DFT results

With r2SCAN meta-GGA, we obtain for a random alloy of In2O2.938Se0.062 [Ia-3] a mean nearest neighbour distances (In–O) of 2.20 Å and a mean nearest neighbour distances (In–Se) of 2.51 Å. Calculations on KSc(C2O4)2·4H2O [I41/a] with r2SCAN meta-GGA yield a magnetic moment of 0.00 μB per atom. Calculations on C2H8I2N4S2 [C2/c] with r²SCAN+rVV10 yield an elastic constant (C46) of 1.7 GPa. With r2SCAN meta-GGA, we obtain for Fe3N2 [I4/mmm] (+1.5% uniaxial strain along [100], other dimensions held) (remark: not the ground state; doubtful: the cells may be in different spin or electronic states, so their differences needn't come from the stated change) a density of states within about 0.4 eV of the Fermi level of 0.721 states/eV per atom, a highest zone-centre vibration of the computed cell of 642.7 cm⁻¹, a largest spin moment on one atom of 3.073 μB, an energy relative to the unstrained cell of -5.469 meV/atom and a uniaxial stress, positive in tension of 4.501 GPa.